{"compound": "cubic sodium tungsten bronze (NaWO3)", "method": "PBEsol", "unit-cell volume (5 atoms) [Å³]": 58.20, "volume per atom [Å³]": 11.64}
{"compound": "Nb3Si2", "space_group": "P4/mbm, no. 127", "method": "PET-OMat-S (machine-learned potential)", "volume of the unit cell [Å³]": 160.9, "number of atoms in the cell": 10, "volume per atom [Å³]": 16.09}
{"compound": "Ga2NP", "space_group": "P-6m2", "method": "LDA", "volume of the unit cell (Z = 1) [Å³]": 75.04}
{"compound": "VNi", "space_group": "Pmma, no. 51", "method": "PBEsol", "cell volume (Z = 6) [Å³]": 137.2}
{"compound": "NbSCl2", "space_group": "C2, no. 5", "method": "r²SCAN+rVV10", "unit cell volume [Å³]": 373.1, "number of atoms in the cell": 16}
{"compound": "BAlP2", "space_group": "P-4m2", "method": "PBEsol", "cell volume V [Å³]": 62.73, "number of formula units Z": 1}
{"compound": "Sr2Au4AgSn3", "space_group": "P-4m2, no. 115", "method": "HSE06", "volume of the conventional unit cell [Å³]": 247.4, "number of atoms in the cell": 10}
{"compound": "Y5Bi4Se", "space_group": "I4/m, no. 87", "method": "PBEsol", "unit cell volume [Å³]": 578.3, "number of formula units Z": 2}
{"compound": "1T-SiTe2", "method": "r²SCAN+D3(BJ)", "volume of the unit cell [Å³]": 83.30, "number of atoms in the cell": 3}
{"compound": "CsRbMg2Sb2", "space_group": "P4mm, no. 99", "method": "vdW-DF-cx", "unit-cell volume [Å³]": 209.6, "number of atoms in the cell": 6, "volume per atom [Å³]": 34.94}
{"compound": "CaCu4Pt", "space_group": "P-6m2", "method": "PBEsol", "conventional cell volume [Å³]": 90.82, "number of atoms in the cell": 6}
{"compound": "WAg", "space_group": "Cmmm, no. 65", "method": "PBE", "unit cell volume [Å³]": 67.30, "number of formula units Z": 2}